DFT results

At the r2SCAN+rVV10 level, Sn$_2$Ba$_2$As$_2$P [C2/m] shows a field gradient Vzz (As) of -13.8 ×10²¹ V/m², a field gradient's asymmetry (As) of 0.52, a quadrupole coupling size (As) of 104 MHz, a highest NQR line (As) of 54.2 MHz, a field gradient Vzz (P) of 11.0 ×10²¹ V/m² and a field gradient's asymmetry (P) of 0.27. At the r2SCAN level, argyrodite Ag$_7$PSe$_6$ shows a field gradient Vzz (P) of 0.79 ×10²¹ V/m² and a field gradient's asymmetry (P) of 0.00. According to r2SCAN, Au$_4$Mg$_3$ [R$\bar{3}$] has a field gradient Vzz (Mg) of -0.39 ×10²¹ V/m², a field gradient's asymmetry (Mg) of 0.36, a quadrupole coupling size (Mg) of 1.90 MHz and a highest NQR line (Mg) of 0.555 MHz. At the r2SCAN level, Pt$_3$BaGeSi [Cmcm] shows a field gradient Vzz (Ba) of 3.84 ×10²¹ V/m², a field gradient's asymmetry (Ba) of 0.41, a quadrupole coupling size (Ba) of 21.9 MHz, a highest NQR line (Ba) of 11.3 MHz and a field gradient Vzz (Ge) of 7.90 ×10²¹ V/m². At the r2SCAN level, Pt$_2$Rh$_3$V [Cmmm] shows a field gradient Vzz (V) of 0.54 ×10²¹ V/m², a quadrupole coupling size (V) of 0.685 MHz and a highest NQR line (V) of 0.147 MHz. According to r2SCAN, Zn$_2$MgSb$_2$ [P$\bar{3}$m1] has a field gradient Vzz (Mg) of 0.12 ×10²¹ V/m², a field gradient's asymmetry (Mg) of 0.00, a quadrupole coupling size (Mg) of 0.587 MHz, a highest NQR line (Mg) of 0.176 MHz, a field gradient Vzz (Zn) of 0.06 ×10²¹ V/m² and a field gradient's asymmetry (Zn) of 0.00. According to r2SCAN+rVV10, MgAg$_2$Br$_4$ [I$\bar{4}$2m] has a field gradient Vzz (Br) of -10.3 ×10²¹ V/m², a field gradient's asymmetry (Br) of 0.39, a quadrupole coupling size (Br) of 77.1 MHz and a highest NQR line (Br) of 39.5 MHz. At the r2SCAN+U level, RaVOF4 [Fdd2] shows a field gradient Vzz (Ra) of 10.2 ×10²¹ V/m², a field gradient's asymmetry (Ra) of 0.28, a field gradient Vzz (V) of 5.86 ×10²¹ V/m², a field gradient's asymmetry (V) of 0.49, a quadrupole coupling size (V) of 7.36 MHz and a highest NQR line (V) of 1.54 MHz. According to r2SCAN, Ir$_2$NbHfLa [I$\bar{4}$m2] has a field gradient Vzz (Nb) of 7.51 ×10²¹ V/m², a field gradient's asymmetry (Nb) of 0.00, a quadrupole coupling size (Nb) of 58.1 MHz and a highest NQR line (Nb) of 9.68 MHz. According to r2SCAN, InCoMg [Pmmm] has a field gradient Vzz (Mg) of 2.79 ×10²¹ V/m², a field gradient's asymmetry (Mg) of 0.67, a quadrupole coupling size (Mg) of 13.4 MHz, a highest NQR line (Mg) of 3.76 MHz, a field gradient Vzz (Co) of 2.60 ×10²¹ V/m² and a field gradient's asymmetry (Co) of 0.79. At the r2SCAN level, ZrNiAl2 [Cmcm] shows a field gradient Vzz (Zr) of -5.50 ×10²¹ V/m², a field gradient's asymmetry (Zr) of 0.45, a quadrupole coupling size (Zr) of 23.4 MHz, a highest NQR line (Zr) of 6.78 MHz, a field gradient Vzz (Ni) of 4.04 ×10²¹ V/m² and a field gradient's asymmetry (Ni) of 0.29. At the r2SCAN level, AuMgCa$_4$ [C2/c] shows a field gradient Vzz (Mg) of -0.60 ×10²¹ V/m², a field gradient's asymmetry (Mg) of 0.15, a quadrupole coupling size (Mg) of 2.89 MHz and a highest NQR line (Mg) of 0.864 MHz. At the r2SCAN level, Ru$_2$CaGeAs [I4mm] shows a field gradient Vzz (Ca) of -2.89 ×10²¹ V/m², a field gradient's asymmetry (Ca) of 0.00, a quadrupole coupling size (Ca) of 2.85 MHz, a highest NQR line (Ca) of 0.611 MHz, a field gradient Vzz (Ru) of 3.72 ×10²¹ V/m² and a field gradient's asymmetry (Ru) of 0.22. According to r2SCAN, LuBa$_3$B$_9$O$_{18}$ [P6$_3$/m] has a field gradient Vzz (Lu) of -12.1 ×10²¹ V/m², a field gradient's asymmetry (Lu) of 0.00, a quadrupole coupling size (Lu) of 1020 MHz and a highest NQR line (Lu) of 219 MHz. At the r2SCAN level, Au$_2$RhBa$_5$ [C2/c] shows a field gradient Vzz (Rh) of 2.58 ×10²¹ V/m² and a field gradient's asymmetry (Rh) of 0.71. According to r2SCAN, Pt$_2$Mg$_4$La [P4$_2$/mnm] has a field gradient Vzz (La) of 3.63 ×10²¹ V/m², a quadrupole coupling size (La) of 18.1 MHz, a highest NQR line (La) of 3.83 MHz, a field gradient Vzz (Mg) of 1.81 ×10²¹ V/m² and a field gradient's asymmetry (Mg) of 0.45. According to r2SCAN, CuPd$_3$Ca$_2$Ge$_4$ [P$\bar{4}$m2] has a field gradient Vzz (Ca) of 0.92 ×10²¹ V/m², a field gradient's asymmetry (Ca) of 0.20, a quadrupole coupling size (Ca) of 0.903 MHz, a highest NQR line (Ca) of 0.193 MHz, a field gradient Vzz (Cu) of 1.05 ×10²¹ V/m² and a field gradient's asymmetry (Cu) of 0.00. At the r2SCAN level, Mo3CrRh4 [I4/mmm] shows a field gradient Vzz (Cr) of -0.48 ×10²¹ V/m², a field gradient's asymmetry (Cr) of 0.03, a quadrupole coupling size (Cr) of 1.76 MHz, a highest NQR line (Cr) of 0.880 MHz, a field gradient Vzz (Rh) of 1.06 ×10²¹ V/m² and a field gradient's asymmetry (Rh) of 0.22. At the r2SCAN level, Sn$_5$Nb [Pmma] shows a field gradient Vzz (Nb) of 6.56 ×10²¹ V/m², a field gradient's asymmetry (Nb) of 0.07, a quadrupole coupling size (Nb) of 50.8 MHz and a highest NQR line (Nb) of 8.45 MHz. According to r2SCAN, In$_4$IrRhY$_2$ [Amm2] has a field gradient Vzz (Rh) of 4.11 ×10²¹ V/m² and a field gradient's asymmetry (Rh) of 0.61. At the r2SCAN+U level, Na2Ce(CO3)(PO4) [P21/m] shows a field gradient Vzz (P) of -1.29 ×10²¹ V/m² and a field gradient's asymmetry (P) of 0.91. According to r2SCAN, Nb4FeBi2 [I4/mcm] has a field gradient Vzz (Nb) of 7.04 ×10²¹ V/m², a field gradient's asymmetry (Nb) of 0.77, a quadrupole coupling size (Nb) of 54.5 MHz, a highest NQR line (Nb) of 8.63 MHz, a field gradient Vzz (Fe) of -1.18 ×10²¹ V/m² and a field gradient's asymmetry (Fe) of 0.00. According to r2SCAN, CrCm$_2$N$_4$ [Pnma] has a field gradient Vzz (Cr) of -2.98 ×10²¹ V/m², a field gradient's asymmetry (Cr) of 0.54, a quadrupole coupling size (Cr) of 10.8 MHz and a highest NQR line (Cr) of 5.65 MHz. According to r2SCAN, SnGa$_4$Ag$_3$Ca$_2$ [P$\bar{4}$m2] has a field gradient Vzz (Ca) of 1.55 ×10²¹ V/m², a field gradient's asymmetry (Ca) of 0.37, a quadrupole coupling size (Ca) of 1.53 MHz, a highest NQR line (Ca) of 0.323 MHz, a field gradient Vzz (Sn) of -5.30 ×10²¹ V/m² and a field gradient's asymmetry (Sn) of 0.00. According to r2SCAN, Ti2Mo2Rh [I4/mmm] has a field gradient Vzz (Ti) of -0.15 ×10²¹ V/m², a field gradient's asymmetry (Ti) of 0.00, a quadrupole coupling size (Ti) of 0.923 MHz, a highest NQR line (Ti) of 0.198 MHz, a field gradient Vzz (Mo) of 3.86 ×10²¹ V/m² and a field gradient's asymmetry (Mo) of 0.00. At the r2SCAN+rVV10 level, YBiO2Br2 [P4mm] shows a field gradient Vzz (O) of -3.78 ×10²¹ V/m², a field gradient's asymmetry (O) of 0.76, a quadrupole coupling size (O) of 2.34 MHz and a highest NQR line (O) of 0.644 MHz. At the r2SCAN+U+rVV10 level, Fe$_2$NaKI$_8$ [C2/m] shows a field gradient Vzz (K) of -1.00 ×10²¹ V/m², a field gradient's asymmetry (K) of 0.95, a quadrupole coupling size (K) of 1.45 MHz, a highest NQR line (K) of 0.828 MHz, a field gradient Vzz (Na) of -0.132 ×10²¹ V/m² and a field gradient's asymmetry (Na) of 0.91. At the r2SCAN level, SnNb$_4$GeB$_2$ [P$\bar{6}$m2] shows a field gradient Vzz (B) of -0.09 ×10²¹ V/m², a field gradient's asymmetry (B) of 0.00, a quadrupole coupling size (B) of 0.093 MHz and a highest NQR line (B) of 0.046 MHz. According to r2SCAN, ZnIrMg$_2$ [Cmcm] has a field gradient Vzz (Mg) of 2.08 ×10²¹ V/m², a field gradient's asymmetry (Mg) of 0.70, a quadrupole coupling size (Mg) of 9.99 MHz, a highest NQR line (Mg) of 2.78 MHz, a field gradient Vzz (Zn) of -15.8 ×10²¹ V/m² and a field gradient's asymmetry (Zn) of 0.08. According to r2SCAN, SrMgIn2Al [I-4m2] has a field gradient Vzz (Sr) of 2.15 ×10²¹ V/m², a field gradient's asymmetry (Sr) of 0.00, a quadrupole coupling size (Sr) of 15.8 MHz, a highest NQR line (Sr) of 2.64 MHz, a field gradient Vzz (Mg) of -1.07 ×10²¹ V/m² and a field gradient's asymmetry (Mg) of 0.00. According to r2SCAN, CaMg2Ag2 [I4/mmm] has a field gradient Vzz (Ca) of 1.29 ×10²¹ V/m², a field gradient's asymmetry (Ca) of 0.00, a quadrupole coupling size (Ca) of 1.27 MHz, a highest NQR line (Ca) of 0.273 MHz, a field gradient Vzz (Mg) of -0.04 ×10²¹ V/m² and a field gradient's asymmetry (Mg) of 0.00. At the r2SCAN level, KSc$_3$Cr$_2$O$_{14}$H$_6$ [R$\bar{3}$m] shows a field gradient Vzz (K) of -1.23 ×10²¹ V/m², a field gradient's asymmetry (K) of 0.00, a quadrupole coupling size (K) of 1.80 MHz, a highest NQR line (K) of 0.900 MHz, a field gradient Vzz (Sc) of 3.40 ×10²¹ V/m² and a field gradient's asymmetry (Sc) of 0.24.